DFT results

Compound; Space group; Method; Result
orthorhombic MnPt₂Al₈; Immm, orthorhombic; DFT (r2SCAN); "energy above hull 77 meV/atom; cohesive energy 4.48 eV/atom; states at Fermi level 0.29 per eV per atom; unenhanced Sommerfeld coefficient 7.6 mJ/(mol K²); density 6.57 g/cm³; formation energy with spin-orbit coupling -0.533 eV/atom"
orthorhombic BaCuGe; Pnma, orthorhombic; DFT (r2SCAN); "energy above hull 62 meV/atom; cohesive energy 3.69 eV/atom; states at Fermi level 0.52 per eV per atom; unenhanced Sommerfeld coefficient 3.69 mJ/(mol K²); density 5.60 g/cm³"